Simulation summary

r2SCAN+rVV10 run on Sr3Pd2Ga9 (space group Immm) finished: unit cell volume (28 atoms) = 554.1 Å³, volume per atom = 19.79 Å³
Stillinger-Weber (force field) run on sphalerite zinc selenide finished: unit cell volume = 182.2 Å³, number of atoms in the cell = 8
EAM (force field) run on Pd3Ni (space group P63/mmc) finished: unit cell volume = 112.7 Å³, number of atoms in the cell = 8
TM run on TaNbC2 (space group Pmmn) finished: unit cell volume = 88.58 Å³, number of formula units Z = 2, volume per atom = 11.07 Å³